Simulation summary

| Crystal | Symmetry | Method | Result |
|---|---|---|---|
| YIr2Sn | I4/mmm | HSE06 hybrid DFT | cell volume V (Z = 2) 143.6 Å³ |
| molybdenum (Mo) | Im$\bar{3}$m | r2SCAN meta-GGA | cell volume V 31.36 Å³; number of atoms in the cell 2; volume per atom 15.68 Å³ |
| HgSnSe2 | R-3m | MACE-MPA-0 (machine-learned potential) | cell volume V (hexagonal axes) 310.8 Å³; number of formula units Z 3 |
| Zr$_{2}$Cr$_{2}$WRe | C2/m | SevenNet-l3i5 (machine-learned potential) | cell volume V (12 atoms) 202.0 Å³; volume per atom 16.83 Å³ |